DFT results

DFT (r2SCAN) run on ordered NiSn₀.₅Ge₀.₅ [Pbcm] finished: elastic stiffness constant C11 = 123 GPa, elastic stiffness constant C12 = 134 GPa, elastic stiffness constant C13 = 106 GPa, elastic stiffness constant C22 = 207 GPa, elastic stiffness constant C23 = 106 GPa, elastic stiffness constant C33 = 225 GPa
DFT (r2SCAN) run on YAgZn₃ [Cmcm] finished: elastic stiffness constant C11 = 118 GPa, elastic stiffness constant C12 = 74.9 GPa, elastic stiffness constant C13 = 69.6 GPa, elastic stiffness constant C22 = 118 GPa, elastic stiffness constant C23 = 67.4 GPa, elastic stiffness constant C33 = 117 GPa
DFT (r2SCAN) run on Sc₃SbO₇ [Cmcm] finished: elastic stiffness constant C11 = 290 GPa, elastic stiffness constant C12 = 98.9 GPa, elastic stiffness constant C13 = 146 GPa, elastic stiffness constant C22 = 365 GPa, elastic stiffness constant C23 = 107 GPa, elastic stiffness constant C33 = 341 GPa
DFT (r2SCAN) run on Tb₂Cr₂C₃ [C2/m] finished: elastic stiffness constant C44 = 53.5 GPa, elastic stiffness constant C55 = 88.8 GPa, elastic stiffness constant C66 = 95.5 GPa, elastic stiffness constant C15 = -32.3 GPa, elastic stiffness constant C25 = 12.0 GPa, elastic stiffness constant C35 = 29.0 GPa